compound	space group	theory	remark	result
CdP2	I4122	r²SCAN+rVV10	-	unit-cell volume (Z = 4) 264.0 Å³; volume per atom 22.00 Å³
CdMg3Pt6Si2	R3m	r2SCAN	-	unit-cell volume (hexagonal axes) 582.4 Å³; number of formula units Z 3
Pt3Cd	R-3m	PBEsol	-	unit-cell volume (hexagonal axes, Z = 3) 188.8 Å³
Au2Sb2Sn	C2/m	PBEsol	-	unit-cell volume 234.9 Å³; number of atoms in the cell 10
O2Zr	Pbcn	PET-OMAD-S (machine-learned potential)	doubtful: it relaxed to a cell whose proportions differ from the given one's by over 8%	unit-cell volume (12 atoms) 133.0 Å³
AuLa4PdSn8	Cm	r2SCAN	-	unit-cell volume (Z = 2) 775.7 Å³
ordered Ga0.5Al0.5Sb	P-4m2	PET-OMat-S (machine-learned potential)	-	unit-cell volume 120.6 Å³; number of atoms in the cell 4; volume per atom 30.14 Å³
PbSe	Pm-3m	PET-MAD-S 1.6 (machine-learned potential)	-	unit-cell volume (Z = 1) 53.28 Å³
InLa2MgN	P4/mmm	r²SCAN+SOC	-	unit-cell volume 120.1 Å³; number of formula units Z 1; volume per atom 24.03 Å³
Cl9Cu2Rb3Sr	P-3m1	r²SCAN+rVV10	-	unit-cell volume 391.2 Å³; number of formula units Z 1
CsIO3	R3m	r2SCAN	-	unit-cell volume (hexagonal axes) 307.1 Å³; number of atoms in the cell 15
AgCsTe3Zr	Cmcm	PBE	-	unit-cell volume 832.3 Å³; number of atoms in the cell 24
Ag3HfNaTe4	P-43m	r2SCAN	-	unit-cell volume 292.9 Å³; number of formula units Z 1
Mn4N2O	P4_2/nmc	r2SCAN	-	unit-cell volume 170.8 Å³; number of atoms in the cell 14
AsFe2O6Sb	R3m	PBE	not the ground state	unit-cell volume (hexagonal axes) 419.7 Å³; number of formula units Z 3
O3Sn2	P2_1/c	HSE06	-	unit-cell volume 306.8 Å³; number of formula units Z 4
GdGa2AlO6	Cm	PBEsol	-	unit-cell volume 244.6 Å³; number of formula units Z 2
BiMo3	Pm-3n	r2SCAN	-	unit-cell volume (8 atoms) 138.8 Å³
Ag3SF	R3	PBEsol+D3	-	unit-cell volume (hexagonal axes) 261.3 Å³; number of atoms in the cell 15
GeSn11	P31m	PBEsol	-	unit-cell volume 404.6 Å³; number of formula units Z 1
GaLuOY6	F-43m	MS1	-	unit-cell volume (36 atoms) 951.4 Å³
GaSbSeTe2	C2/m	HSE06+D3(BJ)	doubtful: it relaxed to a cell whose proportions differ from the given one's by over 8%	unit-cell volume 554.6 Å³; number of formula units Z 4
CoPdF4	I41md	r²SCAN+U	-	unit-cell volume (Z = 4) 308.9 Å³; volume per atom 12.87 Å³
beta-Ti3Au	Pm-3n	BEEF-vdW	-	unit-cell volume 134.0 Å³; number of atoms in the cell 8